PET-OMat-S (machine-learned potential) run on GeLaRh in P-6m2 finished: conventional cell volume = 68.43 Å³, number of atoms in the cell = 3, volume per atom = 22.81 Å³
SevenNet-l3i5 (machine-learned potential) run on Ru2TaTi in P4/mmm finished: conventional cell volume = 61.34 Å³, number of formula units Z = 1
PBEsol run on SSeSnZn in P2/m finished: conventional cell volume (Z = 2) = 166.2 Å³
PBEsol run on MnSnZn in P4/nmm (remark: not the ground state) finished: conventional cell volume (Z = 2) = 98.23 Å³, volume per atom = 16.37 Å³
LDA run on PbSSeSn in Pmm2 (remark: doubtful) finished: conventional cell volume (4 atoms) = 100.3 Å³
r2SCAN run on Mo3P2Si in P-62m finished: conventional cell volume = 87.48 Å³, number of atoms in the cell = 6
PET-OMAD-S (machine-learned potential) run on Li2PtGa in F-43m finished: conventional cell volume (Z = 4) = 214.7 Å³, volume per atom = 13.42 Å³
r2SCAN0 run on BaCuFSe in P4/nmm finished: conventional cell volume (8 atoms) = 163.6 Å³, volume per atom = 20.45 Å³
HSE06 run on AuGeBi in P3m1 finished: conventional cell volume (Z = 1) = 73.14 Å³
PBE+D4 run on zinc-blende BeS finished: conventional cell volume (Z = 4) = 112.5 Å³, volume per atom = 14.07 Å³
PBEsol run on N3Nb4 in Cmmm finished: conventional cell volume = 163.0 Å³, number of atoms in the cell = 14, volume per atom = 11.64 Å³
r2SCAN run on Ba2CoO4 in Pnma finished: conventional cell volume (28 atoms) = 470.1 Å³
HSE06 run on Ag4AsIn2SbSe8 in Cm finished: conventional cell volume (32 atoms) = 904.7 Å³
r2SCAN run on Eu2ZnTiO6 in R3 finished: conventional cell volume (hexagonal axes, Z = 3) = 361.5 Å³
rMS-RPBEl run on PdPt3 in I4/mmm finished: conventional cell volume (Z = 2) = 119.0 Å³
r2SCAN run on HoP in Fm-3m finished: conventional cell volume = 178.8 Å³, number of formula units Z = 4
r2SCAN run on Rb3NaW2O8 in P-3m1 finished: conventional cell volume = 258.7 Å³, number of formula units Z = 1
r2SCAN run on CsInO2 in Pbca finished: conventional cell volume (64 atoms) = 1350 Å³, volume per atom = 21.10 Å³
r2SCAN run on CaClHO in P6_3mc finished: conventional cell volume (Z = 2) = 127.3 Å³
PET-OMat-S (machine-learned potential) run on FeNb2Ti2V in C2/m finished: conventional cell volume (Z = 2) = 195.0 Å³
PBEsol run on Hg2STe in R3m finished: conventional cell volume (hexagonal axes) = 713.9 Å³, number of formula units Z = 6
PET-OMAD-S+D3(BJ) (machine-learned potential) run on ordered In0.5Ga0.5Se in Cm (remark: doubtful: it relaxed to a cell whose proportions differ from the given one's by over 8%) finished: conventional cell volume (16 atoms) = 379.6 Å³, volume per atom = 23.72 Å³
SevenNet-0 (machine-learned potential) run on FeRh4Zr in F-43m finished: conventional cell volume = 377.4 Å³, number of formula units Z = 4
SevenNet-l3i5 (machine-learned potential) run on AlCoTi in P6_3/mmc finished: conventional cell volume = 160.5 Å³, number of atoms in the cell = 12